| formula | space group | case | theory | softest optical mode frequency at q = 0 (negative if unstable) [1/cm] |
|---|---|---|---|---|
| W2Ag | P-3m1 | - | PBEsol | 68.21 |
| cubic lithium sulfide | - | applied [110]–[001] shear of +4.5% | PBEsol | 310.5 |
| rhombohedral calcium cyanamide | R$\bar{3}$m, no. 166 | under biaxial strain of +1.5% in the (0001) plane, other dimensions fixed | WC | 245.1 |
| AlBNP | P3m1 | -0.5% uniaxial strain along [1-100] | PET-MAD-S 1.6+D3(BJ) (machine-learned potential) | 196.7 |